Calculated properties

HSE06 + SOC run on Ti3Ni4Bi2Sb2 (space group I-42m), conduction electrons finished: Seebeck coefficient at 900 K and a carrier concentration of 1e+18 cm⁻³ = -96 uV/K, Seebeck coefficient at 900 K and a carrier concentration of 1e+19 cm⁻³ = -350 uV/K, Seebeck coefficient at 900 K and a carrier concentration of 1e+20 cm⁻³ = -320 uV/K, Seebeck coefficient at 900 K and a carrier concentration of 1e+21 cm⁻³ = -149 uV/K
r²SCAN + SOC run on PdSi3P2 (space group P1), free holes (remark: The undoped crystal's own electrons and holes change the coefficient by 10 μV/K or more up to 10¹⁸ per cm³ at 300 K, up to 10¹⁹ at 600 K and up to 10²⁰ at 900 K, and the second set's often at heavier doping and lower temperature too. Those values, of which some even have their sign reversed, hang on the gap, and on giving electrons and holes the same relaxation time. r2SCAN usually makes a gap too narrow. HSE06 gives these bands a gap of 0.35 eV) finished: Seebeck coefficient at 900 K and a carrier concentration of 1e+18 cm⁻³ = -22 uV/K, Seebeck coefficient at 900 K and a carrier concentration of 1e+19 cm⁻³ = 12 uV/K, Seebeck coefficient at 900 K and a carrier concentration of 1e+20 cm⁻³ = 190 uV/K, Seebeck coefficient at 900 K and a carrier concentration of 1e+21 cm⁻³ = 113 uV/K
r²SCAN + SOC run on K3Si(NO3)F6 (space group P63/mmc), holes (remark: The holes are so heavy that they may hop rather than move in bands, which the calculation assumes) finished: Seebeck coefficient at 900 K and a carrier concentration of 1e+18 cm⁻³ = 759 uV/K, Seebeck coefficient at 900 K and a carrier concentration of 1e+19 cm⁻³ = 561 uV/K, Seebeck coefficient at 900 K and a carrier concentration of 1e+20 cm⁻³ = 362 uV/K, Seebeck coefficient at 900 K and a carrier concentration of 1e+21 cm⁻³ = 158 uV/K
HSE06 + SOC run on PbBi4Te7 (space group P-3m1), holes finished: Seebeck coefficient at 900 K and a carrier concentration of 1e+20 cm⁻³ = 152 uV/K